Within r2SCAN with HSE06 band edges, the point defect Nd_{Cd} in orthorhombic Cd4OS3 (Pmn21) (site 4b at 0.23 0.68 0.0, in the growth that favours it most) is found to have a formation energy with Fermi level in mid gap of 0.96 eV.

Sr on Ag's site in AgAlO2 (P63/mmc) (in equilibrium with the phases into which the crystal would decompose) was studied in r2SCAN with HSE06 band edges (remark: further charges may be stable), where its formation energy with Fermi level in mid gap equals 3.67 eV.

Within r2SCAN+rVV10 with HSE06 band edges, the point defect Co_{Mg} in tetragonal ordered Mg0.5Zn0.5Te (P-4m2) (in the growth that favours it most) (remark: further charges may be stable) is found to have a formation energy with Fermi level in mid gap of 0.43 eV.

Within r2SCAN with HSE06 band edges, the point defect O_{S} in tetragonal LaCuOS (P4/nmm) (in the growth that favours it most) is found to have a formation energy with Fermi level in mid gap of 1.69 eV.

Within r2SCAN+rVV10 with HSE06 band edges, the point defect As_{Sb} in orthorhombic strontium aluminum antimonide (Sr5Al2Sb6) (Pnma) (site 8d at 0.17 0.56 0.17, in the growth that favours it most) (remark: Its formation energy is below zero at every Fermi level, so either the crystal takes up this defect in bulk, or a competing phase that would limit it isn't listed) is found to have a formation energy with Fermi level in mid gap of -0.13 eV.

The point defect As_{Ta} in orthorhombic tantalum nitride (Ta3N5) (Cmcm) (site 8f at 0 0.13 0.56, in equilibrium with the phases into which the crystal would decompose) was studied in r2SCAN with HSE06 band edges (remark: further charges may be stable), where its formation energy with Fermi level in mid gap equals 4.13 eV.

Within r2SCAN with HSE06 band edges, interstitial O in delafossite CuGaO2 (R-3m) (in the growth that favours it most) is found to have a formation energy with Fermi level in mid gap of 1.63 eV.

The point defect v_{Hg} in orthorhombic mercury phosphide (HgP2) (Pna21) (in the growth that favours it most) was studied in r2SCAN with HSE06 band edges (remark: further charges may be stable), where its formation energy with Fermi level in mid gap equals 0.93 eV.

Within r2SCAN with HSE06 band edges, interstitial Li in B (Pnnm) (in the growth that favours it most) is found to have a formation energy with Fermi level in mid gap of 1.85 eV.

The point defect v_{Sn} in orthorhombic indium tin oxide (In2SnO5) (Cmcm) (in the growth that favours it most) was studied in r2SCAN with HSE06 band edges, where its formation energy with Fermi level in mid gap equals 6.10 eV.

Within r2SCAN with HSE06 band edges, interstitial Cu in AgNO3 (R3c) (in equilibrium with the phases into which the crystal would decompose) (remark: further charges may be stable) is found to have a formation energy with Fermi level in mid gap of 2.84 eV.

Within r2SCAN with HSE06 band edges, the point defect Se_{S} in orthorhombic Mg2ZnSeS2 (Cmc21) (in the growth that favours it most) is found to have a formation energy with Fermi level in mid gap of -0.04 eV.

Within r2SCAN with HSE06 band edges, S on O's site in Bi2(SeO3)3 (P21/c) (site 4e at 0.06 0.05 0.43, in the growth that favours it most) (remark: further charges may be stable) is found to have a formation energy with Fermi level in mid gap of 3.23 eV.

The point defect H_{i} in β-Li3PO4 (Pmn21) (in the growth that favours it most) was studied in r2SCAN with HSE06 band edges, where its formation energy with Fermi level in mid gap equals 2.49 eV.

The point defect v_{O} in monoclinic PdSO4 (C2/c) (site 8f at 0.17 0.06 0.79, in the growth that favours it most) was studied in r2SCAN with HSE06 band edges (remark: further charges may be stable), where its formation energy with Fermi level in mid gap equals 0.74 eV.

Within r2SCAN with HSE06 band edges, Se on As's site in Cd2SiAs4 (Pnma) (site 4c at 0.1 0.25 0.96, in the growth that favours it most) (remark: further charges may be stable) is found to have a formation energy with Fermi level in mid gap of 0.96 eV.

The point defect v_{Ag} in orthorhombic silver cadmium gallium sulfide (AgCd2GaS4) (Pmn21) (in the growth that favours it most) was studied in r2SCAN with HSE06 band edges (remark: further charges may be stable), where its formation energy with Fermi level in mid gap equals 0.48 eV.

Within r2SCAN with HSE06 band edges, Sb vacancy in Ti2Rh2SbAs (Pm) (site 1b at 0.37 0.5 0.62, in the growth that favours it most) (remark: further charges may be stable) is found to have a formation energy with Fermi level in mid gap of 3.53 eV.

Within r2SCAN with HSE06 band edges, the point defect v_{Ga} in monoclinic gallium niobium oxide (GaNbO4) (C2/m) (in the growth that favours it most) is found to have a formation energy with Fermi level in mid gap of 3.78 eV.

The point defect As_{Ga} in CuAu-ordered Ga0.5Al0.5As (P-4m2) (in the growth that favours it most) was studied in r2SCAN with HSE06 band edges, where its formation energy with Fermi level in mid gap equals 1.35 eV.

The point defect v_{Si} in monoclinic BaSi7N10 (Pc) (site 2a at 0.42 0.03 0.34, in the growth that favours it most) was studied in r2SCAN with HSE06 band edges (remark: further charges may be stable), where its formation energy with Fermi level in mid gap equals 6.48 eV.

Within r2SCAN with HSE06 band edges, the point defect H_{i} in monoclinic KC3O4N3 (C2/m) (in equilibrium with the phases into which the crystal would decompose) is found to have a formation energy with Fermi level in mid gap of 0.65 eV.

Mg on Ga's site in GaAl2As3 (Cc) (in the growth that favours it most) was studied in r2SCAN with HSE06 band edges, where its formation energy with Fermi level in mid gap equals 0.29 eV.

The point defect v_{Au} in tetragonal gold chloride (AuCl) (I41/amd) (in equilibrium with the phases into which the crystal would decompose) was studied in r2SCAN+rVV10 with HSE06 band edges (remark: further charges may be stable), where its formation energy with Fermi level in mid gap equals -0.20 eV.